VNiRuRh (Pmmm) by r2SCAN -> real dielectric function ε_1(633 nm) -16, imaginary permittivity ε″ at 633 nm 53
fergusonite LaNbO₄, Ce_La, in the growth limit that most favours this defect by r2SCAN with HSE06 band edges -> charge-state +1 formation energy (E_F at the VB maximum) -2.75 eV, charge-state 0 formation energy (E_F at the VB maximum) 0.05 eV, charge-state -1 formation energy (E_F at the VB maximum) 5.42 eV
Ti2SnN (P63/mmc) by MACE-MPA-0 (machine-learned potential) (remark: without LO-TO splitting) -> highest optical phonon frequency at Γ 471 1/cm
BaCaSe₂ (#166) by PET-OMAD-S (machine-learned potential) -> incompressibility 43 GPa
HfTiSe₄ (#10) by HSE06 + spin-orbit coupling -> Seebeck coefficient along the most conductive principal axis at 300 K without doping 290 uV/K, Seebeck coefficient along the most conductive principal axis at 600 K without doping 77 uV/K, Seebeck coefficient along the most conductive principal axis at 900 K without doping 28 uV/K, Seebeck coeff. (intrinsic, 2nd most conductive direction, 300 K) 222 uV/K, Seebeck coeff. (intrinsic, 2nd most conductive direction, 600 K) 142 uV/K, Seebeck coeff. (intrinsic, 2nd most conductive direction, 900 K) 85 uV/K
Sr₂AlGe (#11) by r2SCAN -> bulk resistivity times mean free path along the axis where the product is largest 79.9 ×10⁻¹⁶ Ω m²
ScTe (#194), Br_Te (site 2 of 2), on 1 of 16 sublattice sites by PBEsol -> energy of substitution 0.70 eV
NaGaCl₃Br (#8), uniaxial ε_[010] = -3.6%, ε_⊥ = 0 by r2SCAN (remark: doubtful) -> harmonic mean of the directional hole effective masses 1.905 m0
Sc₅Pb₃ (#193) by r2SCAN -> Sc 3d electron count per atom (filled states) 1.8, Sc 3d-band center vs. E_F (occupied states) -1.46 eV, Pb 6s electron count per atom (filled states) 1.5, Pb 6s-band center vs. E_F (occupied states) -9.19 eV, Pb 6p electron count per atom (filled states) 3.4, Pb 6p-band center vs. E_F (occupied states) -2.46 eV
MoPt₄ (#87) by PET-OMat-S (machine-learned potential) -> atomic volume 15.5 A^3/atom
(010)-oriented BiAlSe₃ surface (#40) by r2SCAN+rVV10 -> surface IP 6.09 eV
loellingite FeAs₂ by r2SCAN + spin-orbit coupling (remark: The undoped crystal's own electrons and holes change the coefficient by 10 μV/K or more up to 10¹⁹ per cm³ at 600 K and up to 10²⁰ at 900 K, and the second set's often at heavier doping and lower temperature too. Those values, of which some even have their sign reversed, hang on the gap, and on giving electrons and holes the same relaxation time. r2SCAN usually makes a gap too narrow. HSE06 gives these bands a gap of 1.29 eV) -> intrinsic Seebeck coefficient along the c axis at 300 K -366 uV/K, intrinsic Seebeck coefficient along the c axis at 600 K -246 uV/K, intrinsic Seebeck coefficient along the c axis at 900 K -206 uV/K